Simulation summary

When In6S7 [P21/m] is calculated with DFT-LDA, the unit-cell volume (Z = 2) is 566.8 Å³.
When Mo$_{2}$NbCN$_{2}$ [No. 6] is calculated with MACE-MPA-0 (machine-learned potential), the unit-cell volume (6 atoms) is 66.86 Å³.
When Sm$_{7}$Ag$_{33}$In$_{8}$ [No. 216] is calculated with r2SCAN meta-GGA, the unit-cell volume (192 atoms) is 3886 Å³.
We ran SevenNet-l3i5 (machine-learned potential) on Zr$_{7}$P$_{4}$O$_{8}$ [No. 2] and found that its unit-cell volume is 309.6 Å³ and its number of formula units Z is 1.
We ran r²SCAN+rVV10 on YOI [Pmmn] and found that its unit-cell volume (Z = 2) is 160.2 Å³.
We ran DFT (PBEsol) on HfFeSb [No. 186] and found that its unit-cell volume (6 atoms) is 104.6 Å³.
We ran r2SCAN meta-GGA on La$_{2}$Ni$_{9}$In [No. 65] and found that its unit-cell volume (24 atoms) is 357.8 Å³.
When KAg$_{3}$O$_{2}$ [No. 227] is calculated with r2SCAN meta-GGA, the unit-cell volume is 1611 Å³, the number of atoms in the cell is 96 and the volume per atom is 16.78 Å³.
We ran r2SCAN meta-GGA on ZrOsGe [No. 189] and found that its unit-cell volume (9 atoms) is 149.6 Å³.
When B$_{2}$PSb [No. 156] is calculated with DFT (PBEsol), the unit-cell volume (Z = 1) is 58.36 Å³.
We ran r²SCAN+D3(BJ) on Na2LiWO3F3 [R3] and found that its unit-cell volume (hexagonal axes, 30 atoms) is 362.8 Å³.
We ran HSE06 hybrid DFT on CsRbNa$_{4}$As$_{2}$ [No. 25] and found that its unit-cell volume is 264.1 Å³ and its number of atoms in the cell is 8.
We ran r2SCAN meta-GGA on TiNb$_{2}$Cu [No. 99] and found that its unit-cell volume (Z = 1) is 64.73 Å³ and its volume per atom is 16.18 Å³.
When Al$_{4}$As$_{3}$P [No. 215] is calculated with SCAN, the unit-cell volume is 177.5 Å³ and the number of atoms in the cell is 8.
When Mn$_{2}$HfZr$_{2}$S$_{8}$ [No. 12] is calculated with DFT (PBEsol), the unit-cell volume is 525.6 Å³ and the number of formula units Z is 2.
We ran PET-OMAD-S (machine-learned potential) on Cd3S2Se [C2/c] and found that its unit-cell volume (24 atoms) is 494.5 Å³ and its volume per atom is 20.60 Å³.
We ran DFT (PBE) on VW$_{4}$ [No. 69] and found that its unit-cell volume (Z = 4) is 312.8 Å³.
We ran r2SCAN meta-GGA on Sc$_{3}$RuC$_{4}$ [No. 12] and found that its unit-cell volume is 369.0 Å³, its number of atoms in the cell is 32 and its volume per atom is 11.53 Å³.
We ran r2SCAN meta-GGA on Eu$_{2}$Au$_{2}$Cd [No. 71] and found that its unit-cell volume is 258.9 Å³ and its number of formula units Z is 2.
We ran PET-OMat-S (machine-learned potential) on Zr$_{3}$Ga$_{2}$ [No. 127] and found that its unit-cell volume is 201.0 Å³ and its number of atoms in the cell is 10.
When CoAlO$_{3}$ [No. 155] is calculated with r²SCAN+U, the unit-cell volume (hexagonal axes) is 255.0 Å³, the number of atoms in the cell is 30 and the volume per atom is 8.500 Å³.
When TaVC [No. 156] is calculated with SevenNet-0 (machine-learned potential), the unit-cell volume is 38.56 Å³ and the number of atoms in the cell is 3.
We ran MACE-MPA-0 (machine-learned potential) on La$_{6}$SbBi$_{5}$ [No. 12] and found that its unit-cell volume is 884.8 Å³ and its number of formula units Z is 2.
We ran DFT (PBE) on C15 ScAl2 [Fd-3m] and found that its unit-cell volume is 436.9 Å³, its number of formula units Z is 8 and its volume per atom is 18.20 Å³.
We ran HSE06 hybrid DFT on MgMn$_{2}$F$_{6}$ [No. 148] and found that its unit-cell volume (hexagonal axes) is 422.1 Å³ and its number of formula units Z is 3.
We ran r2SCAN meta-GGA on Ti$_{10}$TaNbSb$_{4}$ [No. 121] and found that its unit-cell volume is 568.4 Å³ and its number of formula units Z is 2.
When Fe$_{3}$Zn$_{4}$ [No. 12] is calculated with DFT (PBEsol), the unit-cell volume is 171.4 Å³ and the number of atoms in the cell is 14.
When RbKS [Pnma] is calculated with DFT (PBEsol), the unit-cell volume (Z = 4) is 378.4 Å³.
When copper(III) fluoride [No. 227] is calculated with r2SCAN meta-GGA, the unit-cell volume is 984.3 Å³ and the number of formula units Z is 16.
We ran rVV10 on Ge₂STeSe₂ [Cm] and found that its unit-cell volume is 365.1 Å³, its number of formula units Z is 2 and its volume per atom is 30.43 Å³.
We ran r²SCAN+SOC on TiMoC [No. 109] and found that its unit-cell volume is 154.8 Å³ and its number of atoms in the cell is 12.
When Sc$_{9}$Al$_{3}$N$_{2}$ [No. 164] is calculated with MACE-MPA-0 (machine-learned potential), the unit-cell volume (14 atoms) is 262.7 Å³.